We ran r2SCAN+U on Cr2MnO6Zn in R3 and found that its per-atom electron population of the occupied O(2p) states is 5.0 and its normalized first moment of the occupied O 2p projected density of states about the VBM is -3.69 eV. We ran r²SCAN on Mn3C in Pnma and found that its per-atom electron population of the occupied Mn(3d) states is 5.6, its Mn 3d-band center vs. EF (occupied states) is -2.70 eV, its per-atom electron population of the occupied C(2p) states is 3.6 and its C 2p-band center vs. EF (occupied states) is -4.85 eV. When Au3GaInSn in P21/m is calculated with r²SCAN, the per-atom electron population of the occupied Ga(4s) states is 1.4, the Ga 4s-band center vs. EF (occupied states) is -6.20 eV, the per-atom electron population of the occupied Ga(4p) states is 2.0, the Ga 4p-band center vs. EF (occupied states) is -4.34 eV, the per-atom electron population of the occupied Sn(5s) states is 1.7 and the Sn 5s-band center vs. EF (occupied states) is -6.97 eV. We ran r²SCAN on AmB6O12Ra2 in R-3 and found that its per-atom electron population of the occupied Am(6d) states is 0.7, its Am 6d-band center vs. EF (occupied states) is -7.24 eV, its per-atom electron population of the occupied Am(5f) states is 6.9, its Am 5f-band center vs. EF (occupied states) is -0.20 eV, its per-atom electron population of the occupied B(2p) states is 1.0 and its B 2p-band center vs. EF (occupied states) is -9.17 eV. We ran r2SCAN+rVV10 on C2H3N5O2 in P212121 and found that its per-atom electron population of the occupied N(2p) states is 2.9 and its normalized first moment of the occupied N 2p projected density of states about the VBM is -5.13 eV. When GaLaSi in Pmma is calculated with r²SCAN, the per-atom electron population of the occupied La(5d) states is 2.2, the La 5d-band center vs. EF (occupied states) is -2.17 eV, the per-atom electron population of the occupied La(4f) states is 0.1, the La 4f-band center vs. EF (occupied states) is -1.81 eV, the per-atom electron population of the occupied Ga(4s) states is 1.0 and the Ga 4s-band center vs. EF (occupied states) is -7.29 eV. When Fe2O9Sr3Te in P-3c1 is calculated with r2SCAN+U, the per-atom electron population of the occupied O(2p) states is 5.2 and the normalized first moment of the occupied O 2p projected density of states about the VBM is -2.16 eV. When ClCs3HI in P21/m is calculated with r2SCAN+rVV10, the per-atom electron population of the occupied Cl(3p) states is 5.8 and the normalized first moment of the occupied Cl 3p projected density of states about the VBM is -2.91 eV. When O9Pb2V3 in Cc is calculated with r2SCAN+U, the per-atom electron population of the occupied O(2p) states is 4.8 and the normalized first moment of the occupied O 2p projected density of states about the VBM is -3.46 eV. We ran r2SCAN+rVV10 on Cl6SnTh in P-31c and found that its per-atom electron population of the occupied Th(6d) states is 2.0, its per-atom electron population of the occupied Th(5f) states is 0.6, its normalized first moment of the occupied Th 5f projected density of states about the VBM is -2.24 eV, its per-atom electron population of the occupied Sn(5s) states is 1.9, its normalized first moment of the occupied Sn 5s projected density of states about the VBM is -4.51 eV and its per-atom electron population of the occupied Sn(5p) states is 1.2. When BiF6K2Tl in R3 is calculated with r²SCAN, the per-atom electron population of the occupied Bi(6s) states is 1.8, the normalized first moment of the occupied Bi 6s projected density of states about the VBM is -7.71 eV, the per-atom electron population of the occupied Bi(6p) states is 1.0, the normalized first moment of the occupied Bi 6p projected density of states about the VBM is -4.13 eV, the per-atom electron population of the occupied F(2p) states is 5.7 and the normalized first moment of the occupied F 2p projected density of states about the VBM is -2.85 eV. When AgLuSn in P63mc is calculated with r²SCAN, the per-atom electron population of the occupied Lu(5d) states is 2.2, the Lu 5d-band center vs. EF (occupied states) is -2.85 eV, the per-atom electron population of the occupied Lu(4f) states is 14, the Lu 4f-band center vs. EF (occupied states) is -5.82 eV, the per-atom electron population of the occupied Ag(4d) states is 9.7 and the Ag 4d-band center vs. EF (occupied states) is -5.76 eV. We ran r2SCAN+U on BCoHO9P2Pb in P-1 and found that its per-atom electron population of the occupied O(2p) states is 5.0 and its normalized first moment of the occupied O 2p projected density of states about the VBM is -3.81 eV. We ran r²SCAN on Hf5Rh6Sc in Cmmm and found that its per-atom electron population of the occupied Sc(3d) states is 1.7, its Sc 3d-band center vs. EF (occupied states) is -2.88 eV, its per-atom electron population of the occupied Hf(5d) states is 2.8, its Hf 5d-band center vs. EF (occupied states) is -3.33 eV, its per-atom electron population of the occupied Rh(4d) states is 8.3 and its Rh 4d-band center vs. EF (occupied states) is -3.40 eV. When Eu2CuS3 in Pnma is calculated with r²SCAN, the per-atom electron population of the occupied Eu(5d) states is 1.6, the per-atom electron population of the occupied Eu(4f) states is 6.6, the Eu 4f-band center vs. EF (occupied states) is -0.55 eV, the per-atom electron population of the occupied Cu(3d) states is 9.6, the Cu 3d-band center vs. EF (occupied states) is -2.33 eV and the per-atom electron population of the occupied S(3p) states is 4.7. We ran r²SCAN on Cu7Zn2Ga2 in Imm2 and found that its per-atom electron population of the occupied Cu(3d) states is 9.8, its Cu 3d-band center vs. EF (occupied states) is -3.36 eV, its per-atom electron population of the occupied Zn(3d) states is 10, its Zn 3d-band center vs. EF (occupied states) is -7.76 eV, its per-atom electron population of the occupied Ga(4s) states is 1.4 and its Ga 4s-band center vs. EF (occupied states) is -7.28 eV. We ran r²SCAN on Bi4V2O11 in Cm and found that its per-atom electron population of the occupied O(2p) states is 4.9 and its normalized first moment of the occupied O 2p projected density of states about the VBM is -2.51 eV. When Cl6InLiSn in P-31c is calculated with r2SCAN+rVV10, the per-atom electron population of the occupied Cl(3p) states is 5.5 and the normalized first moment of the occupied Cl 3p projected density of states about the VBM is -2.56 eV. When Ag2Pd2Y3 in Cmmm is calculated with r²SCAN, the per-atom electron population of the occupied Y(4d) states is 2.0, the Y 4d-band center vs. EF (occupied states) is -2.18 eV, the per-atom electron population of the occupied Pd(4d) states is 9.3, the Pd 4d-band center vs. EF (occupied states) is -3.41 eV, the per-atom electron population of the occupied Ag(4d) states is 9.7 and the Ag 4d-band center vs. EF (occupied states) is -5.10 eV. We ran r2SCAN+rVV10 on La6NiSb2 in P-62m and found that its per-atom electron population of the occupied La(5d) states is 2.3, its La 5d-band center vs. EF (occupied states) is -1.55 eV, its per-atom electron population of the occupied La(4f) states is 0.1, its La 4f-band center vs. EF (occupied states) is -1.25 eV, its per-atom electron population of the occupied Ni(3d) states is 8.8 and its Ni 3d-band center vs. EF (occupied states) is -1.94 eV. When CoLaSi2 in R-3m is calculated with r²SCAN, the per-atom electron population of the occupied La(5d) states is 2.3, the La 5d-band center vs. EF (occupied states) is -2.21 eV, the per-atom electron population of the occupied La(4f) states is 0.2, the La 4f-band center vs. EF (occupied states) is -1.68 eV, the per-atom electron population of the occupied Co(3d) states is 8.0 and the Co 3d-band center vs. EF (occupied states) is -1.81 eV. When AlGaLaY in Amm2 is calculated with r²SCAN, the per-atom electron population of the occupied Ga(4s) states is 1.1, the Ga 4s-band center vs. EF (occupied states) is -6.00 eV, the per-atom electron population of the occupied Ga(4p) states is 2.4, the Ga 4p-band center vs. EF (occupied states) is -1.62 eV, the per-atom electron population of the occupied Al(3p) states is 2.3 and the Al 3p-band center vs. EF (occupied states) is -1.70 eV. When HfTiCoIr in F-43m is calculated with r²SCAN, the per-atom electron population of the occupied Ir(5d) states is 7.9 and the Ir 5d-band center vs. EF (occupied states) is -3.96 eV. When Hg2SeIBr in C2/m is calculated with r2SCAN+rVV10, the per-atom electron population of the occupied Br(4p) states is 5.5 and the normalized first moment of the occupied Br 4p projected density of states about the VBM is -2.31 eV. When La2Ir5P3 in Ibam is calculated with r²SCAN, the per-atom electron population of the occupied La(5d) states is 2.3, the La 5d-band center vs. EF (occupied states) is -3.17 eV, the per-atom electron population of the occupied La(4f) states is 0.2, the La 4f-band center vs. EF (occupied states) is -2.07 eV, the per-atom electron population of the occupied Ir(5d) states is 7.9 and the Ir 5d-band center vs. EF (occupied states) is -3.21 eV. When C15H9NO3 in P-1 is calculated with r2SCAN+rVV10, the per-atom electron population of the occupied N(2p) states is 3.0 and the normalized first moment of the occupied N 2p projected density of states about the VBM is -6.41 eV. When ScIr6Ga5 in Cmmm is calculated with r²SCAN, the per-atom electron population of the occupied Sc(3d) states is 1.9, the Sc 3d-band center vs. EF (occupied states) is -3.90 eV, the per-atom electron population of the occupied Ir(5d) states is 8.1, the Ir 5d-band center vs. EF (occupied states) is -3.76 eV, the per-atom electron population of the occupied Ga(4s) states is 1.0 and the Ga 4s-band center vs. EF (occupied states) is -8.83 eV. We ran r2SCAN+rVV10 on FeC6N6H4 in P21/c and found that its per-atom electron population of the occupied H(1s) states is 0.5 and its normalized first moment of the occupied H 1s projected density of states about the VBM is -10.16 eV. We ran r2SCAN+U on CoHNaO7P2 in P1 and found that its per-atom electron population of the occupied Co(3d) states is 7.2, its normalized first moment of the occupied Co 3d projected density of states about the VBM is -2.16 eV, its per-atom electron population of the occupied H(1s) states is 0.4, its normalized first moment of the occupied H 1s projected density of states about the VBM is -8.48 eV, its per-atom electron population of the occupied P(3p) states is 1.1 and its normalized first moment of the occupied P 3p projected density of states about the VBM is -6.10 eV. We ran r2SCAN+rVV10 on K3Ce3ThSe8 in R-3m and found that its per-atom electron population of the occupied K(3p) states is 6.0, its normalized first moment of the occupied K 3p projected density of states about the VBM is -14.31 eV, its per-atom electron population of the occupied Ce(5d) states is 1.7, its per-atom electron population of the occupied Ce(4f) states is 1.2, its normalized first moment of the occupied Ce 4f projected density of states about the VBM is -0.24 eV and its per-atom electron population of the occupied Th(6d) states is 2.3. We ran r²SCAN on Cu2Ga2IrPdTi2 in P-4m2 and found that its per-atom electron population of the occupied Ti(3d) states is 2.9, its Ti 3d-band center vs. EF (occupied states) is -2.29 eV, its per-atom electron population of the occupied Ir(5d) states is 8.0, its Ir 5d-band center vs. EF (occupied states) is -3.35 eV, its per-atom electron population of the occupied Pd(4d) states is 9.2 and its Pd 4d-band center vs. EF (occupied states) is -4.01 eV. We ran r²SCAN on Eu2O7V2 in C2/m and found that its per-atom electron population of the occupied O(2p) states is 4.8 and its O 2p-band center vs. EF (occupied states) is -5.17 eV.